First-principles data

## C15 ZrMn₂
r2SCAN results
remark: doubtful
cell volume V (Z = 8): 355.6 Å³

## tetragonal Pb₂ZrO₂Se₂ [I4/mmm]
SOGGA results
unit-cell volume (Z = 2): 276.1 Å³

## orthorhombic YIr₂B₂ [Fddd]
r2SCAN results
cell volume: 582.5 Å³
number of formula units Z: 8
volume per atom: 14.56 Å³

## orthorhombic K₂PdF₃Cl [Amm2]
WC results
cell volume V (Z = 2): 277.1 Å³